At the r2SCAN level, monoclinic Si12O23 (space group P2_1) shows an electrons' least distance to the next band, among the states near their edge of 0.08 eV, a holes' least distance to the next band, among the states near their edge of 1.07 eV, a distance from the electrons' edge to the other spin's of 0.00 eV, a distance from the holes' edge to the other spin's of 0.00 eV, a mean mass of the heavier carrier of 0.88 mₑ and a ratio of the heavier carrier's mean mass to the lighter one's of 1.20. According to SevenNet-l3i5 (machine-learned potential), CuPt-ordered In0.5Ga0.5Sb (space group R3m) has a formation energy of -0.11 eV/atom. At the PBE level, rhombohedral Ta5Ge2C3 (space group R-3m) shows a density of 13.19 g/cm³, an energy above competing phases of 25 meV/atom, a cohesive energy of 7.67 eV/atom and a states at Fermi level of 0.42 per eV per atom. At the r2SCAN+U level, monoclinic LiMnBr4 (space group P2_1/c) shows a density of 4.10 g/cm³ and an energy above competing phases of 86 meV/atom.